Calculated properties

compound  space group  theory  bulk modulus [GPa]
monoclinic La4Cu2Ag5  #10  r²SCAN  59
pyrite-type platinum dibismuthide  -  r2SCAN+rVV10  98
KZn4ScO6  R-3m  r²SCAN  131
tetragonal TiTa2Re2  #139  PBEsol  256